DFT results

r2SCAN meta-GGA gives MgNiIn (Fddd) a volume of the unit cell (Z = 16) of 823.2 Å³. PET-OMAD-S (machine-learned potential) gives V2MoRu3Si3 (Amm2) a volume of the unit cell (Z = 2) of 242.0 Å³. r2SCAN meta-GGA predicts that Gd3GaS6 (Cmc21) has a volume of the unit cell of 940.0 Å³ and a number of formula units Z of 4. r2SCAN+rVV10 predicts that Cu₁₇S₈ (P2) has a volume of the unit cell (Z = 1) of 354.5 Å³ and a volume per atom of 14.18 Å³. r2SCAN meta-GGA predicts that LiSrAsO₄ (I4̄) has a volume of the unit cell of 190.8 Å³ and a number of atoms in the cell of 14. GGA-PBE predicts that ordered Mg₀.₅Cd₀.₅SnO₃ (Cm) has a volume of the unit cell (20 atoms) of 273.3 Å³. PET-OMat-S (machine-learned potential) gives ordered Sn₃Ge₁.₅Si₀.₅Pb (C2) a volume of the unit cell of 787.3 Å³, a number of atoms in the cell of 24 and a volume per atom of 32.80 Å³. PET-OMat-S (machine-learned potential) gives hexagonal gallium phosphide a volume of the unit cell of 83.62 Å³ and a number of formula units Z of 2. HSE06 hybrid DFT predicts that titanium tin carbide MAX phase has a volume of the unit cell (8 atoms) of 117.7 Å³. PBE+D3 predicts that Janus SnSSe (P3m1) has a volume of the unit cell of 74.89 Å³, a number of formula units Z of 1 and a volume per atom of 24.96 Å³. SevenNet-0 (machine-learned potential) gives praseodymium nitride (PrN) (Fm3̄m) a volume of the unit cell of 142.2 Å³ and a number of formula units Z of 4. PET-OMat-S (machine-learned potential) predicts that BAlPSb (P4̄m2) has a volume of the unit cell (Z = 2) of 156.5 Å³.